Calculations on monoclinic PbBiVO5 (C2/m) with r2SCAN yield a unit cell volume (32 atoms) of 487.4 Å³ and a volume per atom of 15.23 Å³.

Calculations on CaPd2Ag4 (I4/mmm) with r2SCAN yield a unit cell volume (14 atoms) of 258.9 Å³.

With LDA, we obtain for Re3Ir5 (Pmm2) a unit cell volume (Z = 1) of 111.9 Å³.

With r2SCAN, we obtain for rhombohedral AlW6O15F6 (R-3) a unit cell volume (hexagonal axes) of 1156 Å³ and a number of atoms in the cell of 84.